Computed values

| compound | symmetry | functional | result |
|---|---|---|---|
| YThPb6 | Fm-3m | r2SCAN | conventional cell volume 932.5 Å³; number of formula units Z 4; volume per atom 29.14 Å³ |
| BaAg2Se2 | I4/mmm | r2SCAN | conventional cell volume (10 atoms) 250.4 Å³; volume per atom 25.04 Å³ |
| CsRbMg2P2 | P4mm | PET-OMat-S (machine-learned potential) | conventional cell volume 173.1 Å³; number of atoms in the cell 6 |
| AgAl3Bi2Se2 | P-4m2 | r2SCAN | conventional cell volume 226.2 Å³; number of formula units Z 1 |
| Cs2Li3I5 | C2/m | r²SCAN+rVV10 | conventional cell volume 757.2 Å³; number of formula units Z 2; volume per atom 37.86 Å³ |
| TiPdPtIn | F-43m | HISS+SOC | conventional cell volume 259.9 Å³; number of formula units Z 4 |
| Y6BTe5 | C2/m | r²SCAN+rVV10 | conventional cell volume 662.4 Å³; number of atoms in the cell 24; volume per atom 27.60 Å³ |
| LiI | Fm-3m | vdW-DF-cx | conventional cell volume 214.8 Å³; number of formula units Z 4 |
| Mg4Ir2In5 | P2/m | r2SCAN | conventional cell volume (Z = 1) 228.6 Å³ |
| CoCuSn4 | P4/mmm | HSE03 | conventional cell volume 123.5 Å³; number of formula units Z 1 |
| Al2GeSe | I-42d | PBEsol | conventional cell volume 380.2 Å³; number of atoms in the cell 16; volume per atom 23.76 Å³ |
| Fe6PtPd | P4/mmm | PET-OMat-S (machine-learned potential) | conventional cell volume (Z = 1) 103.8 Å³; volume per atom 12.98 Å³ |
| La2PbO5 | Pbam | PBEsol | conventional cell volume 222.5 Å³; number of atoms in the cell 16; volume per atom 13.91 Å³ |
| K2TeSe3 | P21/c | r²SCAN+rVV10 | conventional cell volume 783.8 Å³; number of formula units Z 4; volume per atom 32.66 Å³ |
| Ge2AsTe4 | C2/m | r²SCAN+rVV10 | conventional cell volume (14 atoms) 391.4 Å³; volume per atom 27.96 Å³ |
| CoPd9Au2 | P4/mmm | r2SCAN | conventional cell volume 181.6 Å³; number of formula units Z 1 |
| InGaO3 | P63/mmc | LDA | conventional cell volume (10 atoms) 112.0 Å³; volume per atom 11.20 Å³ |
| Lu4Hf4Ni2Al9 | P-6m2 | r2SCAN | conventional cell volume 345.0 Å³; number of atoms in the cell 19 |
| ZrSi4C2Ge3 | Imm2 | r2SCAN | conventional cell volume (20 atoms) 338.3 Å³ |
| TiNbO4 | Cmmm | PBE | conventional cell volume 136.2 Å³; number of atoms in the cell 12 |
| SbGaO2S | P4mm | PBEsol | conventional cell volume 76.76 Å³; number of atoms in the cell 5 |
| NaTlS3 | Cm | r²SCAN+rVV10 | conventional cell volume (Z = 2) 252.4 Å³ |
| MgMoSe4 | P2/c | PET-MAD-S 1.6 (machine-learned potential) | conventional cell volume 279.5 Å³; number of atoms in the cell 12 |
| VIrSi | F-43m | PBEsol | conventional cell volume (Z = 4) 185.0 Å³ |
| TaZn2Al5 | C2/m | r2SCAN | conventional cell volume (Z = 2) 252.8 Å³; volume per atom 15.80 Å³ |
| Ca4Zn3Si | Pmm2 | r2SCAN | conventional cell volume (8 atoms) 205.6 Å³ |
| AgAlSeTe | I212121 | r2SCAN | conventional cell volume (16 atoms) 441.6 Å³ |
| Ni3In2 | Fddd | PBEsol | conventional cell volume 582.7 Å³; number of formula units Z 8; volume per atom 14.57 Å³ |
| Ba2SmMgN3 | P21 | r2SCAN | conventional cell volume 274.0 Å³; number of atoms in the cell 14; volume per atom 19.57 Å³ |
| Hf2Cu2In | P4/mbm | r2SCAN | conventional cell volume 174.6 Å³; number of formula units Z 2 |
| In5PAs4 | I-4m2 | r²SCAN+D3(BJ) | conventional cell volume 550.5 Å³; number of formula units Z 2 |
| Ru5Ni | P-6m2 | rev-vdW-DF2 | conventional cell volume 78.76 Å³; number of formula units Z 1 |